AlB2Ga2Sb5 (No. 160) by PET-MAD-S 1.6 (machine-learned potential) -> enthalpy of formation 0.13 eV per atom
Ca2Cu4Te3Se (Cm) by DFT-PBEsol -> enthalpy of formation -0.65 eV per atom
Ba3InS6Yb (No. 167) by r2SCAN+rVV10 -> enthalpy of formation -2.05 eV per atom
zircon-type O4TbV by DFT (LDA) -> enthalpy of formation -3.35 eV per atom
K2Se6Sr2U (No. 12) by r2SCAN+rVV10 -> enthalpy of formation -1.68 eV per atom
AlNb3O6 (P-62m) by DFT-r2SCAN -> enthalpy of formation -2.62 eV per atom
Au3Co2Hf3 (No. 189) by DFT-r2SCAN -> enthalpy of formation -0.48 eV per atom
Fe2Ir2Rh5 (No. 2) by DFT-r2SCAN -> enthalpy of formation -0.06 eV per atom
MnV (No. 74) by SCAN (remark: doubtful: it includes the strain energy of another functional's geometry) -> enthalpy of formation -0.11 eV per atom
FeLaSi (No. 129) by r2SCAN+rVV10 -> enthalpy of formation -0.48 eV per atom
ScSn2Y3 (No. 72) by DFT-r2SCAN -> enthalpy of formation -0.72 eV per atom
Ti2CrN (R-3m) by DFT (LDA) (remark: doubtful: it includes the strain energy of another functional's geometry) -> enthalpy of formation -0.88 eV per atom